| Crystal | Symmetry | Case | Method | Remark | Result | experimental value |
|---|---|---|---|---|---|---|
| CdBr2(0001) (P63mc) [4H polytype]/Ag2BaGeS4(100) (I-42m) | - | - | r2SCAN+rVV10 | - | W_sep 0.191 J m-2; closest atomic contact across the interface 3.47 Å; interface dipole -0.239 eV | - |
| CaAl2O4 | P21/m | - | r2SCAN+rVV10 | - | formation energy per atom -3.38 eV per atom | CaAl2O4 (orthorhombic): formation enthalpy = -2326 kJ/mol |
| BaSrNiF6 | P-31c | - | r2SCAN+U | - | electron effective mass mn* (density of states) 20 m_e; Nc at 300 K 2.3e+21 per cm³; energy of the next same-spin conduction band above the lowest conduction band 0.00 eV; separation between Ec↑ and Ec↓ 0.14 eV; valence band DOS mass 33 m_e; effective valence band density of states (300 K) 4.7e+21 per cm³ | - |
| YScTe2SeS | P1 | temperature: 600, bands: hse06, carriers: holes, doping: 19 | AMSET without the carriers' screening of phonons (r2SCAN's bands fitted to HSE06's, with spin-orbit coupling) | - | relative contribution of polar optical phonons to hole scattering in the pure crystal at 600 K 75 %; hole POP scattering rate at 600 K (undoped crystal) 68.6 per ps; AMSET electrical conductivity at 600 K for a hole concentration of 10¹⁹ cm⁻³ 190 S/cm; AMSET thermopower at 600 K for 10¹⁹ cm⁻³ hole doping 371 μV K⁻¹ | - |
| Bi2Ga2Cr2O9 | Pbam | - | r2SCAN+U | - | 11 component of the elastic stiffness tensor in Voigt notation 142 GPa; 12 component of the elastic stiffness tensor in Voigt notation 82.9 GPa; 13 component of the elastic stiffness tensor in Voigt notation 67.1 GPa; 22 component of the elastic stiffness tensor in Voigt notation 169 GPa; 23 component of the elastic stiffness tensor in Voigt notation 70.8 GPa; 33 component of the elastic stiffness tensor in Voigt notation 208 GPa | - |
| AuCuGa2O4 | P-6m2 | - | DFT (r2SCAN) | - | frequency of the lowest Γ-point optical mode (negative values denote imaginary frequencies) 50.44 1/cm | - |
| IrRh2Zn | Cmmm | - | MACE-MPA-0 (machine-learned potential) | without LO-TO splitting | ω_max(Γ) 212 1/cm | - |
| ScHfN2 | R-3m | - | hybrid DFT (HSE06) | doubtful: it includes the strain energy of another functional's geometry | energy relative to the P4/mmm phase 3.64 meV/atom | - |
| PtSe2 | Pbca | - | r2SCAN+rVV10 shifted to the HSE06 gap | - | calculated onset–gap separation (E_onset − E_gap) 0.56 eV; photon energy at which the direct absorption coefficient reaches 10 μm⁻¹ 2.52 eV; absorption coefficient at 589 nm from direct transitions 0.91 per μm; photovoltaic efficiency limit of a 0.5 μm film from direct optical transitions 14.0 % | - |
| Fe2Pd3Al6 | P-3m1 | double counting: fixed, bands: pbesol, kelvin: 600 | PBEsol+DMFT at 600 K with a fixed double counting | - | share of the density of states projected onto magnetic ions at the poorer gap edge in dynamical mean-field theory (0 if there is no gap or a wide band sets it) 0.00 % | - |
| TiV3N4 | Cmmm | - | DFT (r2SCAN) | - | magnetic moment 0.00 μB per atom | - |
| Cu3Sn4O12 | Im-3 | - | DFT (r2SCAN) | - | formation energy per atom -1.36 eV per atom | - |
| I-42d CuAlTe2(001) on I-42d ZnSnSb2(100) | - | - | r2SCAN+rVV10 with HSE06 band edges | not checked against measurements | hole barrier from the film into the substrate -0.43 eV; electron barrier from the substrate into the film 1.32 eV | - |
| GaAlSb2 | P-4m2 | (001) surface, terminated by half a plane of Ga, with Sb beneath | r2SCAN+rVV10 | - | calculated surface band gap 0.74 eV | - |
| Na2TiTeO6 | R-3 | - | MACE-MPA-0 (machine-learned potential) | - | volume per atom 11.5 Å³/atom | - |
| Mg3WO6 | R3 | - | hybrid DFT (HSE06) | - | calculated min. direct gap 5.02 eV | - |
| NaFePO4 | Pnma | - | r2SCAN+U shifted to the HSE06 gap | - | refractive index at 589 nm for light polarized along a 1.69; refractive index for 589 nm light polarised parallel to the b-axis 1.70; refractive index along the c axis at 589 nm 1.69 | refractive index = 1.695 (maricite, at 589 nm) |
| NbOI2 | C2 | at 600 K | r2SCAN+rVV10 | - | lattice thermal conductivity (kL) 4.8 W/m-K; lattice thermal conductivity κ_pure of isotopically pure material 4.8 W/m-K; lattice thermal conductivity including grain-boundary scattering (100 nm grains) 4.0 W/m-K; thermal diffusivity due to phonons 3.3 mm²/s; isochoric volumetric heat capacity 1.48 MJ/(m³ K); heat-capacity-weighted relative anharmonic linewidth (% of phonon frequency) 3.6 | - |
| SrDy2CuO5 | Pnma | - | DFT (r2SCAN) | - | electron effective mass mn* (density of states) 12 m_e; Nc at 300 K 1.1e+21 per cm³; energy of the next same-spin conduction band above the lowest conduction band 0.00 eV; mh* 14 m_e; valence band DOS mass 14 m_e; effective valence band density of states (300 K) 1.4e+21 per cm³ | - |
| MnNi3Zn2 | P4/mmm | - | DFT (r2SCAN) | - | interband part of Im ε(ω) at a photon energy of 0.5 eV 43; interband part of Im ε(ω) at a photon energy of 0.75 eV 26; interband part of Im ε(ω) at a photon energy of 1 eV 19; interband part of Im ε(ω) at a photon energy of 1.25 eV 17; interband part of Im ε(ω) at a photon energy of 1.5 eV 18; interband part of Im ε(ω) at a photon energy of 2 eV 14 | - |
| Ca6Si2O | Fm-3m | - | DFT (r2SCAN) | - | bulk modulus divided by modulus of rigidity 1.11; compressional wave velocity 6.61 km/s; vt 4.23 km/s; vm 4.65 km/s; Debye temperature TD 479 K; amorphous limit of the lattice thermal conductivity 1.0 W/m-K | - |
| SrSiO3 | Pm-3m | Eu substitutional on Sr | r2SCAN with HSE06 band edges | - | full width at half maximum of the emission band at 300 K for hole capture at charge 0 0.60 eV | - |
| Fm-3m AgCl(110) on Ia-3 Dy2O3(110) | - | - | r2SCAN+rVV10 | - | W_sep 1.33 J m-2; closest atomic contact across the interface 2.18 Å; interface dipole 2.61 eV | - |
| HfTi2Ga2 | P4/mbm | - | DFT (r2SCAN) | - | magnitude of the Ti spin magnetic moment with spin-orbit coupling 0.70 μ_B | - |